Simulation summary

r2SCAN predicts that Cs2Rb2RuO4 (space group C2/m) has a hull distance of 0.0 meV atom⁻¹, an E_coh per atom of 3.64 eV atom⁻¹ and a crystallographic density D_x of 4.88 g/cm3. r²SCAN+rVV10 predicts that Tl2HgBe2F8 (space group R-3m) has a hull distance of 2 meV atom⁻¹, an E_coh per atom of 4.19 eV atom⁻¹, a crystallographic density D_x of 7.21 g/cm3 and a ΔE_f with SOC of -2.595 eV atom⁻¹.